Simulation summary

Crystal & Symmetry & Functional & Result \\
\hline
Sr2C12HF & P3m1 & r²SCAN & cell volume V (16 atoms) 182.2 Å³ \\
ScCu24Al7 & Pm-3m & r²SCAN & unit cell volume 393.9 Å³; number of atoms in the cell 32 \\